With PET-OMat-S (machine-learned potential), we obtain for monoclinic ordered CuBS1.5Se0.5 (#5) ((001) plane strained biaxially by +2%) a cell volume per atom of 15 Å^3/atom.
With MS-B86bl, we obtain for trigonal Cu2CaAs2 (#164) a cell volume per atom of 19 Å^3/atom.
Calculations on Tl2Ga2S3Se (R3m) with r2SCAN+D3(BJ) yield a cell volume per atom of 25 Å^3/atom.
With r2SCAN+rVV10, we obtain for triclinic C10H12O2 (#2) a cell volume per atom of 9 Å^3/atom.